Computed values

Calculations on MgMnSnO4 (space group Imma) with HSE06 yield a largest magnitude of the magnetisation integrated over one Mn-centred atomic sphere of 4.10 μB.

Calculations on FeNi6Pd (space group P-6m2) with r²SCAN yield a CIELAB lightness L* of 86, a CIELAB red-green coordinate a* of -1, a b* coordinate in CIELAB colour space of 2 and a CIELAB chroma C* of 2.

With r2SCAN+rVV10, we obtain for SrAm2Se4 (space group I-42d) a magnitude of m_s(Am) with SOC of 5.85 μB, a magnitude of m_s(Se) with SOC of 0.15 μB and a net μ_spin (SOC) of 11.71 μB per formula unit.

Calculations on Ti5Ni4In (space group P4/m) with r²SCAN yield a volume of 14.5 Å³ per atom.

Calculations on Cs3LiPu2Se6 (space group C2/m) with r2SCAN+rVV10 yield a conduction-band effective mass of 6.70 m0.

With r²SCAN, we obtain for a neutral vacant cobalt site in Co3Ge2 (space group R-3m) (Co-rich limit) an E_f (unrelaxed) of 1.03 eV and a change in total magnetization of 0.6 μB.

Calculations on K3Bi2ScTe6 (space group C2/m) with r2SCAN+rVV10 yield a volume of 35.0 Å³ per atom.

Calculations on NbSi5C6 (space group P3m1) with vdW-DF-cx (remark: doubtful: it includes the strain energy of another functional's geometry) yield an E_f of -0.13 eV per atom.

Calculations on Ga4S4TeSe (space group Imm2) with r²SCAN yield a conduction-band effective mass of 0.45 m0.

With r²SCAN, we obtain for Pd5Te7 (space group C2/m) a crystallographic density D_x of 8.09 g cm⁻³, a decomposition energy (negative if stable) of 103 meV atom⁻¹, a cohesive energy of 3.28 eV per atom and a DOS at E_F of 0.51 per eV per atom.

With AMSET (r2SCAN's bands fitted to HSE06's, with spin-orbit coupling), we obtain for MgCdZn2Te4 (space group I-42m) an AMSET electron drift mobility at T = 300 K of 411 cm²/(V s), an AMSET power factor at 300 K and optimal electron doping of 6.5 μW/(cm K²), a Seebeck coefficient calculated with AMSET at 300 K and an electron concentration of 10¹⁹ cm⁻³ of -99 μV/K, a ZT at optimal n-type doping (T = 300 K, assumed κ_L) of 0.16, a second-best-axis μ_n at 300 K computed with AMSET of 411 cm²/(V s) and an intrinsic electron–polar-phonon scattering rate at 300 K of 28.9 per ps.

With SevenNet-0 (machine-learned potential), we obtain for TiPtAu (space group I4mm) a Hill shear modulus of 24.69 GPa, a Young's modulus (Voigt–Reuss–Hill average) of 70.38 GPa, a stiffness matrix element C11 of 178.0 GPa, a stiffness matrix element C12 of 172.7 GPa, a stiffness matrix element C13 of 123.6 GPa and a stiffness matrix element C33 of 214.1 GPa.

With r2SCAN+rVV10, we obtain for YbMn2Sb2 (space group P-3m1) a d_NN(Mn–Sb) of 2.71 Å and a d_NN(Yb–Sb) of 3.14 Å.

Calculations on MgZr2C (space group R-3m) with r²SCAN yield a room-temperature resistivity of 23.8 uOhm cm.

Calculations on Cs2NaAlF6 (space group Fm-3m) with SevenNet-0 (machine-learned potential) yield a lowest zone-center optical phonon frequency (negative if imaginary) of 76.09 cm^-1.

With r²SCAN, we obtain for monoclinic CsHSO4 a Cs-site V_zz of 3.52 ×10²¹ V/m², a η of the EFG at Cs of 0.54, an absolute value of eQV_zz/h at the cesium nucleus of 0.292 MHz, a frequency of the uppermost Cs NQR line of 0.061 MHz, a H-site V_zz of 2.46 ×10²¹ V/m² and a η of the EFG at H of 0.16.